Computed values

Within DFT-r2SCAN, tetragonal CoFe$_5$ [P4/mmm, No. 123] is found to have an energy above the convex hull of 1 meV atom⁻¹, a cohesive energy E$_c$ of 4.76 eV atom⁻¹, an electronic density of states at the Fermi level N(E$_F$) of 0.53 per eV per atom, an unrenormalized Sommerfeld coefficient γ$_0$ of 7.56 mJ/(mol K²) and a ρ of 8.09 g/cm^3.
Within DFT-r2SCAN, NaPd2Ge2 [I4/mmm] is found to have an energy above the convex hull of 4 meV atom⁻¹, a cohesive energy E$_c$ of 3.83 eV atom⁻¹, an electronic density of states at the Fermi level N(E$_F$) of 0.37 per eV per atom, an unrenormalized Sommerfeld coefficient γ$_0$ of 4.35 mJ/(mol K²) and a ρ of 6.85 g/cm^3.
Sr6Pd2Zn [P-31m] was studied in DFT-r2SCAN, where its energy above the convex hull equals 53 meV atom⁻¹, its cohesive energy E$_c$ equals 2.59 eV atom⁻¹, its electronic density of states at the Fermi level N(E$_F$) equals 0.38 per eV per atom, its unrenormalized Sommerfeld coefficient γ$_0$ equals 8.10 mJ/(mol K²) and its ρ equals 3.65 g/cm^3.
Within DFT-r2SCAN, orthorhombic Sn$_2$Ir$_2$Sr$_3$ [Pbcm, No. 57] is found to have an energy above the convex hull of 14 meV atom⁻¹, a cohesive energy E$_c$ of 4.35 eV atom⁻¹, an electronic density of states at the Fermi level N(E$_F$) of 0.38 per eV per atom, an unrenormalized Sommerfeld coefficient γ$_0$ of 6.23 mJ/(mol K²), a ρ of 7.78 g/cm^3 and a formation energy with SOC of -0.595 eV atom⁻¹.
monoclinic Al$_2$Pd$_8$Nb [C2/m, No. 12] was studied in DFT-r2SCAN, where its energy above the convex hull equals 46 meV atom⁻¹, its cohesive energy E$_c$ equals 4.80 eV atom⁻¹, its electronic density of states at the Fermi level N(E$_F$) equals 0.47 per eV per atom, its unrenormalized Sommerfeld coefficient γ$_0$ equals 12.1 mJ/(mol K²) and its ρ equals 10.15 g/cm^3.
orthorhombic Fe$_2$CrV [Cmm2, No. 35] was studied in DFT-r2SCAN, where its energy above the convex hull equals 159 meV atom⁻¹, its cohesive energy E$_c$ equals 4.31 eV atom⁻¹, its electronic density of states at the Fermi level N(E$_F$) equals 0.71 per eV per atom, its unrenormalized Sommerfeld coefficient γ$_0$ equals 6.72 mJ/(mol K²) and its ρ equals 7.56 g/cm^3.
orthorhombic Cu$_5$Sb$_2$ [Ibam, No. 72] was studied in DFT-r2SCAN, where its energy above the convex hull equals 94 meV atom⁻¹, its cohesive energy E$_c$ equals 3.41 eV atom⁻¹, its electronic density of states at the Fermi level N(E$_F$) equals 0.30 per eV per atom, its unrenormalized Sommerfeld coefficient γ$_0$ equals 4.90 mJ/(mol K²), its ρ equals 8.73 g/cm^3 and its formation energy with SOC equals 0.097 eV atom⁻¹.
Within DFT-r2SCAN, hexagonal VCo$_2$Ge [P6$_3$/mmc, No. 194] is found to have an energy above the convex hull of 163 meV atom⁻¹, a cohesive energy E$_c$ of 4.62 eV atom⁻¹, an electronic density of states at the Fermi level N(E$_F$) of 0.45 per eV per atom, an unrenormalized Sommerfeld coefficient γ$_0$ of 4.24 mJ/(mol K²) and a ρ of 8.22 g/cm^3.